VN (P4/nmm); GGA-PBE; volume of the unit cell 34.97 Å³; number of formula units Z 2
BaSb2O4 (P-1); r²SCAN; volume of the unit cell (7 atoms) 129.2 Å³; volume per atom 18.46 Å³